Q: What does r2SCAN shifted to the HSE06 gap give for monoclinic WBaTeO₅F₂ (No. 14)?
A: The n∞ is 1.94, the electronic contribution to the dielectric constant is 3.78, the 589 nm refractive index is 1.99, the Δn(λ → ∞) is 0.114, the birefringence Δn at 589 nm is 0.135 and the constringence is 27.

Q: What does DFT (r2SCAN) give for tetragonal PdRh₂Sc₃ (No. 123)?
A: The imaginary dielectric function ε2 (interband only) at 3 eV is 6.3 and the imaginary dielectric function ε2 (interband only) at 5 eV is 13.

Q: What does DFT (r2SCAN) give for Zr3Ni5 (P4/mmm)?
A: The magnetic moment is 0.00 μB per atom.

Task: estimate the DFT (LDA) result for cubic SrBa₂SO₆ (No. 225).
Answer: lowest optical phonon frequency at Γ (imaginary shown as negative) 119.8 1/cm

Task: estimate the DFT (r2SCAN) result for V2MnRu5 (I4/mmm).
Answer: CIE L* 86, CIELAB red-green coordinate a* 0.00, yellowness (b*) 0.00 and CIELAB chroma C* 0.00

Task: estimate the r2SCAN shifted to the HSE06 gap result for orthorhombic Ga₄CaBaO₈ (No. 44).
Answer: n∞ 1.78, electronic contribution to the dielectric constant 3.16, 589 nm refractive index 1.80, Δn(λ → ∞) 0.030, birefringence Δn at 589 nm 0.031 and constringence 43

Q: What does DFT (r2SCAN) give for monoclinic KC₃O₄N₅ (No. 14)?
A: The closest O–N contact distance is 1.22 Å, the shortest N–N bond length is 1.27 Å, the closest C–N contact distance is 1.34 Å, the shortest C–C bond length is 1.40 Å and the closest K–O contact distance is 2.71 Å.

Task: estimate the rVV10 result for VWMoSe6 (P3m1).
Answer: elastic stiffness coefficient c44 13.02 GPa, largest atomic spin magnetic moment 0.914 μ_B and isotropic Poisson ratio (VRH) 0.250

Q: What does hybrid DFT (HSE06) give for hexagonal Na₃SmMn₃O₁₅As₃ (No. 176) (remark: 4f levels left out)?
A: The computed energy band gap is 3.06 eV.

Task: estimate the r2SCAN+rVV10 and r2SCAN result for orthorhombic CdYCsSe₃ (No. 63).
Answer: frequency of the most intense IR-active phonon 142 1/cm, IR intensity of the most intense mode 435 km/mol, sum of infrared (IR) band intensities 1115 km/mol and highest LO frequency of the IR-active modes 226 1/cm

Task: estimate the DFT (r2SCAN) result for cubic InPd₄Sc₃ (No. 229).
Answer: K0 125 GPa

Q: What does DFT (LDA) give for RbNa2BN2 (I4/mmm)?
A: The hole effective mass mh* harmonically averaged over directions is 2.181 m_0.

Q: What does DFT (r2SCAN) give for orthorhombic Sc₄SnCBi (No. 63)?
A: The mean ε2 over 800–2500 nm (interband only, no Drude term) is 17.

Task: estimate the DFT (r2SCAN) result for CaRu2GeN (Cmcm).
Answer: mean ε2 over 800–2500 nm (interband only, no Drude term) 28

Q: What does r2SCAN shifted to the HSE06 gap give for Cs2Rb3F5 (C2/m)?
A: The n∞ is 1.47, the electronic contribution to the dielectric constant is 2.16, the 589 nm refractive index is 1.48, the Δn(λ → ∞) is 0.003, the birefringence Δn at 589 nm is 0.003 and the constringence is 82.

Q: What does HSE06 + spin-orbit coupling give for trigonal Bi₂Pb₂Se₅ (No. 164)?
A: The ni(300 K) is 8e+15 cm⁻³, the ni(600 K) is 7.7e+17 cm⁻³ and the ni(900 K) is 5.8e+18 cm⁻³.

Task: estimate the r2SCAN+rVV10 result for Rb3TlAu6Se5 (P31m).
Answer: Rb-site Vzz 2.48 ×10²¹ V/m², η of the EFG at Rb 0.70, abs(CQ) for Rb 8.00 MHz, position of the highest-frequency peak in the rubidium NQR spectrum 4.31 MHz, Tl-site Vzz -10.1 ×10²¹ V/m² and η of the EFG at Tl 0.00

Q: What does hybrid DFT (HSE06) give for antisite B on the N sublattice in orthorhombic Sr₂BN₂F (No. 62) (site 4c at 0.32 0.25 0.73)?
A: The (2+/+) defect level above the top of the valence band is 0.63 eV, the (2+/+) defect level below the bottom of the conduction band is 3.11 eV, the (+/0) defect level above the top of the valence band is 0.77 eV, the donor ionization energy (+/0) is 2.97 eV, the acceptor ionization energy (0/-) is 2.37 eV and the (0/-) defect level below the bottom of the conduction band is 1.37 eV.

Task: estimate the DFT (r2SCAN) result for tetragonal Fe₄HfAs₂ (No. 136).
Answer: density of states at the Fermi level with spin-orbit coupling 0.58 per eV per atom

Q: What does r2SCAN+U give for Tl2NiCl3F (Immm)?
A: The absolute value of the spin moment μS at the Ni site (SOC included) is 1.67 μ_B.

Q: What does DFT (r2SCAN) give for triclinic Sn₂Al₂Au₇ (No. 2)?
A: The K0 is 90 GPa.

Task: estimate the DFT (r2SCAN) result for orthorhombic Rh₆ZrY₅ (No. 71).
Answer: bare plasma frequency ωpl 4.30 eV, root-mean-square Fermi velocity 4.98 ×10⁵ m/s, resistivity–mean free path product (ρλ) 14.8 ×10⁻¹⁶ Ω m², smallest principal plasma frequency 4.12 eV, largest principal plasma frequency 4.40 eV and product of resistivity and electron mean free path along the most favourable axis 14.7 ×10⁻¹⁶ Ω m²

Task: estimate the linear response in r2SCAN result for orthorhombic Ga₂Ni₃Sr (No. 65) (spin-orbit: if heavy).
Answer: λep 0.46

Q: What does DFT (r2SCAN) give for B11 AgTi (at 600 K)?
A: The median mean free path of heat carriers is 4.0 nm, the median phonon group velocity (heat-carrying modes) is 2.4 km/s and the median τph (heat carriers) is 1.7 ps.